compound & space group & functional & remark & result \\
\hline
HgCuCl4 & P-4m2 & r²SCAN & another spin order may be lower & total magnetic moment 1.00 μB per formula unit \\
V2ScO4 & I41/amd & r²SCAN+U & - & net moment per formula unit 0.00 μB \\